Simulation summary

[r2SCAN] IrNbZn₂ (F-43m, cubic): K_0 = 197 GPa
[r²SCAN+rVV10] PdTe₂Y₃ (C2/m, monoclinic): K_0 = 62 GPa
[r2SCAN] AgCuNi2O4 (P-6m2): K_0 = 168 GPa
[r²SCAN+rVV10] AgBaInTe₃ (P2₁/m, monoclinic): K_0 = 32 GPa
[RPBE] rock-salt EuS: K_0 = 45 GPa; vs experiment: bulk modulus 60 GPa
[PBEsol, Reuss's bound at 300 K, on the crystal relaxed again in that] hcp Re (P63/mmc): K_0 = 383 GPa; vs experiment: bulk modulus 368 GPa
[r2SCAN] In₂MgNi₃ (Cmmm, orthorhombic): K_0 = 122 GPa
[r2SCAN] Sb₂V (I4/mcm, tetragonal): K_0 = 72 GPa
[r²SCAN+rVV10] Bi₃Ca (Pm-3m, cubic): K_0 = 51 GPa
[r2SCAN] InSr₂ (I4/mmm, tetragonal): K_0 = 20 GPa
[PET-OMat-S (machine-learned potential)] B₄Co₂Nb (Immm, orthorhombic), on the lattice of CrCo2B4: K_0 = 451 GPa
[PET-OMAD-S (machine-learned potential)] CaAuP (P63/mmc): K_0 = 73 GPa
[PET-MAD-S 1.6 (machine-learned potential)] Al₂As₅B₂Ga (R3m, rhombohedral): K_0 = 86 GPa
[r²SCAN+rVV10] C₁₄H₁₆FeN₂O₆ (P2₁/c, monoclinic): K_0 = 23 GPa
[r²SCAN+rVV10] As₃BiGa₄ (P-43m, cubic): K_0 = 64 GPa
[r2SCAN] AgBaS₃Tb (C2/m, monoclinic): K_0 = 61 GPa